{"compound": "Hf₂Ti₂Mn₃Ir", "space_group": "No. 47", "system": "-0.8% (100) biaxial strain", "method": "PBEsol+DMFT", "electronic heat capacity coefficient γ [mJ/(mol K²)]": 23.744}
{"compound": "MoS2", "space_group": "R-3m", "system": "on the lattice of HfS2", "method": "PBEsol+DMFT", "electronic heat capacity coefficient γ [mJ/(mol K²)]": 12.783}